Simulation summary

At the r2SCAN level, the (20-21) surface of ScNi6Ge4 in P-6m2 shows a molecular CO₂ adsorption energy (DFT, r2SCAN) of -1.34 eV.